P63/mmc MnAs(10-10) on Fm-3m TbTe(100) | r²SCAN+rVV10 | work of separation 1.28 J/m2 | closest atomic contact across the interface 2.72 Å | contact potential difference V_CPD 1.53 eV
zinc silicate (Zn2SiO4) [I-42d], at 300 K | DFT-r2SCAN | a-axis lattice thermal conductivity of a single 100 nm grain 5.9 W/(m K) | intragrain lattice thermal conductivity along b for a grain size of 100 nm 5.9 W/(m K) | intragrain lattice thermal conductivity along c for a grain size of 100 nm 5.7 W/(m K)
(110)-oriented AgCu7 surface [P4/mmm], 5.5 Å film | DFT-PBEsol (remark: doubtful) | average DOS within approximately ±0.2 eV of the Fermi level 0.315 states/eV per atom
ZnIr2Te4 [Fd-3m] | r²SCAN+rVV10 shifted to the HSE06 gap | coefficient of direct absorption for 589 nm light 17 per μm | ideal solar cell efficiency for a 0.5 μm thick absorber with direct absorption only 21.5 %
tetragonal SrCuO2 | r²SCAN shifted to the HSE06 gap | calculated onset energy in excess of the band gap E_g 0.74 eV | direct absorption onset at α = 10 μm⁻¹ 2.93 eV | coefficient of direct absorption for 589 nm light 0.00 per μm | ideal solar cell efficiency for a 0.5 μm thick absorber with direct absorption only 4.1 %
Ta2MoIr [P4/mmm] | PET-OMat-S (machine-learned potential) | V/N 16.6 Å³/atom
TiNiP2 [Pnma] | DFT-r2SCAN | formation energy from the elements -0.86 eV atom⁻¹
Cs2AuP [Cmcm] | DFT-PBEsol | lowest zone-center optical phonon frequency (negative if imaginary) 30.78 cm^-1
cubic CoAl(100)/orthorhombic PdS2(001) stack | r²SCAN+rVV10 | closest atomic contact across the interface 2.13 Å | interface dipole -0.300 eV
trigonal BeF2(10-11)/rock-salt LiI(100) stack | r²SCAN+rVV10 | work of separation 0.591 J/m2 | closest atomic contact across the interface 1.78 Å
(010)-oriented Lu2Zr2O7 surface [C2/m], 9.2 Å film | EV93 | calculated E_gap 3.47 eV
Th2N2S [P-3m1] | DFT-r2SCAN | Th 6d PDOS per atom integrated over occupied states 1.9 | band center ε_6d − E_VBM of occupied Th states -2.73 eV | Th 5f PDOS per atom integrated over occupied states 0.6 | band center ε_5f − E_VBM of occupied Th states -1.62 eV | N 2p PDOS per atom integrated over occupied states 3.9 | band center ε_2p − E_VBM of occupied N states -1.84 eV
Lu2SnTe [I-42d] | DFT-HSE06 (remark: doubtful: it includes the strain energy of another functional's geometry) | formation energy from the elements -0.57 eV atom⁻¹
cubic aluminum arsenide, Se substituting for As | r²SCAN with HSE06 band edges (remark: further charges may be stable) | (0/1+) defect level above the top of the valence band 2.05 eV | (0/1+) defect level below the bottom of the conduction band 0.04 eV
Ni2GaAs [P21/c] | DFT-r2SCAN | V_zz at the Ga nucleus 5.72 ×10²¹ V/m² | EFG asymmetry (Ga) 0.51 | size of the Ga NMR quadrupolar coupling C_Q 23.6 MHz | Ga NQR frequency ν_NQR (highest line) 12.3 MHz | V_zz at the As nucleus -7.46 ×10²¹ V/m² | EFG asymmetry (As) 0.41
V6Ni3Pt [Amm2], at 12 GPa | vdW-DF-cx | average DOS within approximately ±0.2 eV of the Fermi level 0.930 states/eV per atom
monoclinic HfO2 [P21/c], interstitial O | PBE0 | (1+/2+) defect level above the top of the valence band 1.28 eV | (0/1+) defect level above the top of the valence band 1.28 eV | (2-/0) defect level above the top of the valence band 2.87 eV
TiMo3S2Te6 [P3m1], neutral S vacancy (site 1 of 2), 36-atom cell | TM | average DOS within approximately ±0.4 eV of the Fermi level 0.434 states/eV per atom
(110)-oriented Ta2NbRe surface [Fm-3m] | DFT-r2SCAN | r2SCAN energy change on adsorption of H2O without dissociation -0.83 eV
(100)-oriented alpha-FeB2O4 surface | DFT-r2SCAN | surface energy σ 0.71 J/m2
amorphous Hf0.66Sc0.22Si0.12O1.33N0.37 | r²SCAN with HSE06's shift (remark: a learned potential made the glass) | calculated Tauc-plot optical bandgap 4.075 eV | n(633 nm) 2.189
CuGe2SiP4 [I-42m] | DFT-r2SCAN | Drude plasma energy ħΩ_p 3.78 eV | Fermi-surface rms average of v_F 5.42 ×10⁵ m/s | ρλ 19.5 ×10⁻¹⁶ Ω m² | lowest free-carrier plasma energy 3.24 eV | highest plasma frequency ω_p in any direction 4.02 eV | ρλ product along the best axis 17.3 ×10⁻¹⁶ Ω m²
Cs2SrV4O12 [P4/mmm], electrons | r²SCAN with spin–orbit coupling | S at carrier concentration 1e+18 cm⁻³ and T = 900 K -778 μV K⁻¹ | S at carrier concentration 1e+19 cm⁻³ and T = 900 K -580 μV K⁻¹ | S at carrier concentration 1e+20 cm⁻³ and T = 900 K -382 μV K⁻¹ | S at carrier concentration 1e+21 cm⁻³ and T = 900 K -190 μV K⁻¹
Pt2AuZn3 [P4/mmm] | DFT-PBEsol | elastic tensor component C33 198.2 GPa | elastic tensor component C44 58.21 GPa | ħω_p (directional average) 6.888 eV | Drude plasma frequency for light polarized in the basal plane 6.277 eV | intraband plasma energy for polarisation parallel to the c axis 7.971 eV | direction-averaged ρλ 11.43 10⁻¹⁶ Ω m²
Ca3DySb3 [Cc] | r²SCAN+rVV10 | electron effective mass 1.30 m_0
YSc4InN6 [Pm], O substituting for N (next to 1 In, 3 Sc and 2 Y), 1 in 12 | DFT-HSE06 | calculated largest energy gap near the Fermi level 1.590 eV | calculated energy gap between occupied and unoccupied states 0.000 eV
In0.25Ga0.75N/GaN(0001) heterojunction with an interfacial Cl interstitial, 2.85×10¹⁴ per cm² | DFT-HSE06 | energy difference, bulk interstitial in GaN minus principal interface site 1.11 eV | interfacial interstitial energy relative to the main interface site 0.00 eV | energy difference, bulk interstitial in In0.25Ga0.75N minus principal interface site 0.28 eV
TiW4 [R-3m] | DFT-r2SCAN | magnetic moment 0.00 μ_B/atom
ScMn3Ge2 [P6_3/mmc] | DFT-r2SCAN | magnetic moment 0.47 μ_B/atom
CaGaAlS4 [P4/nbm] | DFT-r2SCAN | electron effective mass 0.39 m_0
carlfriesite (CaTe3O8) | DFT-r2SCAN | dimensionless Fröhlich coupling strength for electrons 1.82 | E_b (electron polaron) 116 meV | polaron effective mass m*_p (electron) 0.68 m_0 | average ħω_LO 63 meV
ScCuP2 [Fmm2] | DFT-r2SCAN | mean net atomic charge of Sc from Bader analysis 1.66 e | mean net atomic charge of Cu from Bader analysis 0.18 e | mean net atomic charge of P from Bader analysis -0.92 e